First-principles data

| Crystal | Symmetry | Theory | ε2 at 0.5 eV excluding the intraband (Drude) term | ε2 at 0.75 eV excluding the intraband (Drude) term | ε2 at 1 eV excluding the intraband (Drude) term | ε2 at 1.25 eV excluding the intraband (Drude) term | ε2 at 1.5 eV excluding the intraband (Drude) term | ε2 at 2 eV excluding the intraband (Drude) term |
|---|---|---|---|---|---|---|---|---|
| In6Ir | P4/mmm, tetragonal | r2SCAN | 91 | 106 | 81 | 42 | 34 | 23 |